First-principles data

crystal	symmetry	functional	volume of the unit cell (12 atoms) [Å³]
hexagonal tungsten trisulfide	P6/mmm	r2SCAN meta-GGA	331.2
tetragonal ScZr2NbFe8	P-4m2	r2SCAN+rVV10	172.1